Computed values

- TlYCu2F8 [I422]: r²SCAN electron DOS effective mass 48 m₀, conduction band effective density of states Nc at 300 K 8.2e+21 per cm³, energy of the next same-spin conduction band above the lowest conduction band 0.00 eV, valence-band hole effective mass 10 m₀, hole density-of-states effective mass 21 m₀, effective density of states at the valence band edge at 300 K 2.5e+21 per cm³
- Ca4 Pd1 Pt3 [P4/mmm]: r²SCAN average Bader volume of Ca 12.7 Å^3, average Bader volume of Pd 26.9 Å^3, average Bader volume of Pt 29.9 Å^3